Calculated properties

Compound	Space group	Method	Result	lab value
TlCl	Cmcm	r²SCAN+rVV10	hole effective mass along the c axis 0.37 m_0; m<sub>h</sub>* along a 0.69 m_0; hole mass along the b-axis 0.81 m_0	TlCl (phase not stated): hole mass = 0.98 m_e (transverse, polaron mass, 100 ellipsoid, at 5 K or lower, cyclotron resonance)
TbBiCl<sub>6</sub>	C2	r²SCAN+rVV10	hole effective mass m<sub>h</sub>* at 20° from the (100) normal 2.1 m_0; effective hole mass along a direction tilted 20° from the c axis 4.3 m_0; hole mass along the b-axis 5.6 m_0	-
GaTeI<sub>7</sub>	Pc	r²SCAN+rVV10	hole effective mass m<sub>h</sub>* at 28° from the (100) normal 1.1 m_0; hole mass along the b-axis 2.4 m_0; effective hole mass 6° away from the [10−1] direction 4.8 m_0	-
Ba<sub>2</sub>Y<sub>2</sub>Ge<sub>4</sub>O<sub>13</sub>	C2/c	r²SCAN	hole mass along the b-axis 7.9 m_0; hole effective mass at 7° from the a axis 12 m_0	-
C<sub>14</sub>H<sub>7</sub>ClN<sub>4</sub>O<sub>5</sub>	P-1	r²SCAN+rVV10	effective hole mass 3° away from the [011] direction 12 m_0; hole effective mass at 13° from the a axis 19 m_0	-
Li2HfO3	C2/c	r²SCAN	hole effective mass at 18° from the a axis 1.3 m_0; valence-band hole effective mass at an angle of 18° to the reciprocal axis c* 2.7 m_0; hole mass along the b-axis 3.5 m_0	-
Na<sub>2</sub>CuMnCl<sub>6</sub>	P1	r²SCAN+U	effective hole mass along a direction tilted 6° from the c axis 5.8 m_0; m<sub>h</sub>* (13° from b) 12 m_0	-
NaGa(TeO<sub>3</sub>)<sub>2</sub>	Pbca	r²SCAN	hole mass along the b-axis 3.1 m_0; m<sub>h</sub>* along a 4.3 m_0; hole effective mass along the c axis 4.7 m_0	-
YBi<sub>2</sub>NpO<sub>8</sub>	Cmmm	r²SCAN	hole effective mass along the c axis 0.88 m_0; m<sub>h</sub>* along a 1.7 m_0; hole mass along the b-axis 2.7 m_0	-
K<sub>3</sub>TeS<sub>2</sub>	P-62m	r²SCAN+rVV10	ab-plane hole mass 8.1 m_0; hole effective mass along the c axis 0.54 m_0	-
Rb3Ac3NpSe8	R-3m	r²SCAN+rVV10	ab-plane hole mass 2.5 m_0; hole effective mass along the c axis 15 m_0	-
RbEuMo<sub>2</sub>O<sub>8</sub>	P4/nnc	r²SCAN	ab-plane hole mass 5.8 m_0; hole effective mass along the c axis 7.5 m_0	-
Ca<sub>5</sub>PaN<sub>5</sub>	C2/m	r²SCAN	hole mass along the b-axis 0.26 m_0	-
CaFeSn<sub>2</sub>O<sub>6</sub>	P4<sub>2</sub>/nmc	r²SCAN+U	ab-plane hole mass 17 m_0; hole effective mass along the c axis 17 m_0	-
C<sub>12</sub>H<sub>26</sub>Cl<sub>4</sub>N<sub>2</sub>O<sub>2</sub>Pt	P-1	r²SCAN+rVV10	m<sub>h</sub>* along a 2.0 m_0	-
BaMg<sub>3</sub>GeN<sub>4</sub>	Cm	r²SCAN	hole mass along the b-axis 0.82 m_0; hole effective mass at 4° from the a axis 5.1 m_0; valence-band hole effective mass at an angle of 4° to the reciprocal axis c* 47 m_0	-